With DFT-r2SCAN, we obtain for monoclinic MnCu2Zn6 (C2/m) (remark: not the ground state) a net magnetic moment μ of 0.4 Bohr magnetons per atom.

With DFT-r2SCAN, we obtain for monoclinic YW4B (C2/m) a net magnetic moment μ of 0.0 Bohr magnetons per atom.

Calculations on rhombohedral Ge3Te4 (R-3m) with optB88-vdW yield a net magnetic moment μ of 0.0 Bohr magnetons per atom.

With DFT-r2SCAN, we obtain for CuNiSe3 (C2/m) a net magnetic moment μ of 0.0 Bohr magnetons per atom.

With DFT-r2SCAN, we obtain for BaSiC3 (R-3m) a net magnetic moment μ of 0.0 Bohr magnetons per atom.

With vdW-DF-cx, we obtain for rhombohedral titanium trifluoride (R-3c) a net magnetic moment μ of 0.2 Bohr magnetons per atom.

Calculations on Y3AuZn3 (Imm2) with DFT-r2SCAN yield a net magnetic moment μ of 0.1 Bohr magnetons per atom.

Calculations on monoclinic V2F9 (Cc) with r²SCAN+U+rVV10 (remark: the magnetic order is undecided) yield a net magnetic moment μ of 0.1 Bohr magnetons per atom.

Calculations on trigonal BiPdPtO6 (P-31c) with DFT-r2SCAN yield a net magnetic moment μ of 0.0 Bohr magnetons per atom.

With DFT-r2SCAN, we obtain for tetragonal CrRh5Zn2 (I4/mmm) a net magnetic moment μ of 0.2 Bohr magnetons per atom.

Calculations on tetragonal ThRhPd2 (P4/mmm) with r²SCAN+rVV10 yield a net magnetic moment μ of 0.0 Bohr magnetons per atom.

Calculations on LiLa2Fe2Po2O12 (P3) with r²SCAN+U yield a net magnetic moment μ of 0.5 Bohr magnetons per atom.

With DFT-r2SCAN, we obtain for Co3PdGa4 (Pmmm) a net magnetic moment μ of 0.0 Bohr magnetons per atom.

Calculations on tetragonal NdPaO4 (I41/amd) with DFT-r2SCAN (remark: 4f moments left out) yield a net magnetic moment μ of 0.0 Bohr magnetons per atom.

Calculations on Ni2Pt2Cu (Immm) with DFT-r2SCAN yield a net magnetic moment μ of 0.4 Bohr magnetons per atom.

Calculations on rhombohedral Ca5Al9 (R-3m) with DFT-r2SCAN yield a net magnetic moment μ of 0.0 Bohr magnetons per atom.

With DFT-r2SCAN, we obtain for Rb2LaOsO6 (Fm-3m) a net magnetic moment μ of 0.1 Bohr magnetons per atom.

Calculations on tetragonal ZnMnO2 (I-42d) with r²SCAN+U yield a net magnetic moment μ of 0.0 Bohr magnetons per atom.

Calculations on Heusler TmAg2In with DFT-r2SCAN yield a net magnetic moment μ of 0.4 Bohr magnetons per atom.

Calculations on CeNiPdP2 (P4/nmm) with DFT-r2SCAN yield a net magnetic moment μ of 0.0 Bohr magnetons per atom.

With DFT-HSE06, we obtain for triclinic Co5RhNi5 (P1) (remark: doubtful) a net magnetic moment μ of 1.3 Bohr magnetons per atom.

With DFT-r2SCAN, we obtain for rhombohedral BeW2CN2 (R3m) a net magnetic moment μ of 0.0 Bohr magnetons per atom.

With r²SCAN+rVV10, we obtain for triclinic YAu2InSe5 (P-1) a net magnetic moment μ of 0.0 Bohr magnetons per atom.

With r²SCAN+rVV10, we obtain for hexagonal GaAl6Sb7 (P63) a net magnetic moment μ of 0.0 Bohr magnetons per atom.

With r²SCAN+U, we obtain for monoclinic LiMnTiO4 (C2/c) a net magnetic moment μ of 0.0 Bohr magnetons per atom.

With r²SCAN+rVV10, we obtain for orthorhombic PaBr2Cl (Imm2) a net magnetic moment μ of 0.0 Bohr magnetons per atom.

Calculations on trigonal Ba3Sc2IrO9 (P-3m1) with DFT-r2SCAN (remark: the magnetic order is undecided) yield a net magnetic moment μ of 0.0 Bohr magnetons per atom.

With BEEF-vdW, we obtain for the (001) surface of MnAu8Cu2 (C2/m) (12.1 Å film) a net magnetic moment μ of 0.4 Bohr magnetons per atom.

With r²SCAN+U, we obtain for monoclinic KCuFe(PO4)2 (P21/c) a net magnetic moment μ of 0.0 Bohr magnetons per atom.

Calculations on Zr2Nb2In (I4/mmm) with DFT-r2SCAN yield a net magnetic moment μ of 0.0 Bohr magnetons per atom.

Calculations on tetragonal CoAg2Zn5 (I4/mmm) with DFT-r2SCAN yield a net magnetic moment μ of 0.0 Bohr magnetons per atom.

Calculations on orthorhombic SrYCuS3 (Pnma) with r²SCAN+rVV10 yield a net magnetic moment μ of 0.0 Bohr magnetons per atom.